Calculated properties

compound & theory & remark & phonon contribution to the entropy at 300 K [k_B per atom] & zero-point vibrational energy (ZPVE) [meV per atom] \\
\hline
amorphous La13.9Ti13.2Si8.6O64.3 & r2SCAN+rVV10 & a learned potential made the glass & 2.35 & 74.1 \\
amorphous Sn22.6W5.7Si3.1O68.6 & r2SCAN+rVV10 & a learned potential made the glass & 2.35 & 73.9 \\
amorphous Pd40Cu20Ni20P20 & r²SCAN & a learned potential made the glass & 4.11 & 33.0 \\
amorphous Hf52Ta48 oxide & r2SCAN+rVV10 & a learned potential made the glass & 2.42 & 70.0 \\
tungsten-platinum-phosphorus glass (74 at.% W, 8 at.% Pt and 18 at.% P) & r²SCAN & a learned potential made the glass & 4.21 & 31.6 \\
amorphous Hf84Zr16 oxide & r2SCAN+rVV10 & a learned potential made the glass & 2.42 & 67.7 \\
amorphous germanium-silicon-arsenic-selenium (16 at.% Ge, 7 at.% Si, 9 at.% As and 68 at.% Se) & r2SCAN+rVV10 & a learned potential made the glass & 4.71 & 30.6 \\
amorphous Hf18.2Sc18.2O63.6 & r2SCAN+rVV10 & a learned potential made the glass & 2.30 & 68.1 \\
amorphous Zn58In23Sn19 oxide & r2SCAN+rVV10 & a learned potential made the glass & 2.71 & 60.4 \\
amorphous Hf27Al11.6O41.8N19.7 & r2SCAN+rVV10 & a learned potential made the glass & 2.24 & 74.0 \\
amorphous indium-silver-tellurium (18 at.% In, 14 at.% Ag and 68 at.% Te) & r2SCAN+rVV10 & a learned potential made the glass & 6.05 & 16.9 \\
amorphous Ti56Ta37Lu7 oxide & r2SCAN+rVV10 & a learned potential made the glass & 2.25 & 73.2 \\